Simulation summary

[PET-OMAD-S (machine-learned potential)] Pd3InSn2 [P6/mmm], P6/mmm atomic arrangement with 30% mixed pairs: E − E(P6/mmm order, 60% unlike pairs) = 7.057 meV/atom
[DFT-PBEsol] BaSnZnSb2 [Cmc21], under 1 GPa pressure: volume = 29.2 A^3/atom
[DFT-r2SCAN] CsKLuInCl6 [R3]: lowest zone-center optical phonon frequency (negative if imaginary) = 37.30 cm-1, ε_∞ (isotropic average) = 2.913, direction-averaged n(0) = 1.707, refractive index difference n_e − n_o = -0.028
[DFT-HSE06] W2Ru3Ni [Cm]: calculated E_g = 0.00 eV
[r²SCAN+rVV10] CaCl2·4H2O [P21/c]: m_h* along b = 1.9 m_0, effective hole mass m_h parallel to [101] = 12 m_0, hole effective mass at 21° from the a axis = 28 m_0
[r²SCAN+rVV10] Bi2O2Se(101)/SrAgP(0001) interface: interface separation energy = 0.98 J/m², shortest nearest-neighbor distance across the interface = 2.36 angstrom
[DFT-r2SCAN] LiAlO2 [P41212]: hull distance = 11 meV/atom, cohesive energy (E_coh) = 5.67 eV per atom, crystal density = 2.63 g/cm3 [measured: density = 2.55 g/cm³ (γ)]
[DFT-r2SCAN] MgPdTe [F-43m]: B_0 = 83 GPa